Calculated properties

pyrite IrO2
functional: r2SCAN
resistivity times mean free path: 14.8 10⁻¹⁶ Ω m²
resistivity times mean free path, along the best axis: 14.8 10⁻¹⁶ Ω m²
resistivity times mean free path, along the worst axis: 14.8 10⁻¹⁶ Ω m²
spin polarisation of the current, negative for the minority spin: -4 %

Pt8Fe [I4/mmm]
functional: r2SCAN
resistivity times mean free path: 7.4 10⁻¹⁶ Ω m²
resistivity times mean free path, along the best axis: 6.9 10⁻¹⁶ Ω m²
resistivity times mean free path, along the worst axis: 7.7 10⁻¹⁶ Ω m²
spin polarisation of the current, negative for the minority spin: 14 %

Zr3N2 [R-3c]
functional: r2SCAN
resistivity times mean free path: 21.1 10⁻¹⁶ Ω m²
resistivity times mean free path, along the best axis: 15.1 10⁻¹⁶ Ω m²
resistivity times mean free path, along the worst axis: 26.4 10⁻¹⁶ Ω m²
spin polarisation of the current, negative for the minority spin: 0.00 %